First-principles data

Q: What does r2SCAN give for BaIn [I4/mmm, #139]?
A: The states at the Fermi level per eV per atom of its element (Ba 5d) is 0.53, the states at the Fermi level per eV per atom of its element (In 5s) is 0.030 and the states at the Fermi level per eV per atom of its element (In 5p) is 0.91.

Q: What does r2SCAN give for WMn5 [F-43m, #216]?
A: The states at the Fermi level per eV per atom of its element (W 5d) is 0.54 and the states at the Fermi level per eV per atom of its element (Mn 3d) is 0.62.

Q: What does r2SCAN give for HoCuIn [P-62m, #189]?
A: The states at the Fermi level per eV per atom of its element (Ho 5d) is 0.55, the states at the Fermi level per eV per atom of its element (Cu 3d) is 0.061, the states at the Fermi level per eV per atom of its element (In 5s) is 0.019 and the states at the Fermi level per eV per atom of its element (In 5p) is 0.27.

Task: estimate the r2SCAN result for Sc2Si [P4/nmm, #129].
Answer: states at the Fermi level per eV per atom of its element (Sc 3d) 0.84 and states at the Fermi level per eV per atom of its element (Si 3p) 0.14

Q: What does r2SCAN give for BaCuAuGe2 [I-4m2]?
A: The states at the Fermi level per eV per atom of its element (Ba 5d) is 0.38, the states at the Fermi level per eV per atom of its element (Cu 3d) is 0.14, the states at the Fermi level per eV per atom of its element (Au 5d) is 0.11, the states at the Fermi level per eV per atom of its element (Ge 4s) is 0.043 and the states at the Fermi level per eV per atom of its element (Ge 4p) is 0.44.

Q: What does r2SCAN give for Mg4Rh2Cu [R-3m, #166]?
A: The states at the Fermi level per eV per atom of its element (Rh 4d) is 0.32 and the states at the Fermi level per eV per atom of its element (Cu 3d) is 0.080.

Q: What does r2SCAN give for HfMnPt2 [P4/mmm, #123]?
A: The states at the Fermi level per eV per atom of its element (Hf 5d) is 0.56, the states at the Fermi level per eV per atom of its element (Mn 3d) is 0.41 and the states at the Fermi level per eV per atom of its element (Pt 5d) is 0.16.

Task: estimate the r2SCAN result for Pd3AuBi [P2_1/m, #11].
Answer: states at the Fermi level per eV per atom of its element (Pd 4d) 0.35, states at the Fermi level per eV per atom of its element (Au 5d) 0.11, states at the Fermi level per eV per atom of its element (Bi 6s) 0.092 and states at the Fermi level per eV per atom of its element (Bi 6p) 0.47